r2SCAN+rVV10 gives BaAg2Bi2 (space group P21/m) a net moment of 0.00 μB/formula unit.

r2SCAN+U predicts that NiMo2O4 (space group Cc) has a net magnetic moment per formula unit of 0.00 μB.

r2SCAN predicts that CrCo4Ga3 (space group #123) has a total spin moment of 0.00 μB per formula unit.

PBE predicts that Cr3Mn3Ga2C2 (space group #166) has a net magnetic moment of 2.38 μB/formula unit.

PBEsol predicts that HoCd2 (space group #191) (remark: other calculations of this phase find no net moment) has a magnetic moment per formula unit of 3.67 μB.

r2SCAN+rVV10 gives La2Ru2Cl (space group #187) (remark: the magnetic order is undecided) a net magnetic moment of 1.32 μB per formula unit.

r2SCAN gives MgTiZn3 (space group #2) a magnetic moment of 0.00 μB per formula unit.

PBEsol+SOC predicts that CoNi2 (space group Fmmm) (remark: another spin order may be lower) has a total spin moment of 2.87 μB per formula unit.

PBEsol predicts that vanadium diselenide (space group #164) has a magnetic moment per formula unit of 0.37 μB.

r2SCAN predicts that Fe3ZnB2 (space group #12) (remark: the magnetic order is undecided) has a total magnetic moment of 0.00 μB per formula unit.

r2SCAN+rVV10 predicts that Mn5CP2 (space group #12) (remark: the magnetic order is undecided) has a net magnetic moment of 12.19 μB per formula unit.

r2SCAN predicts that ScPt2Sn2 (space group #194) has a total magnetic moment of 0.00 μB per formula unit.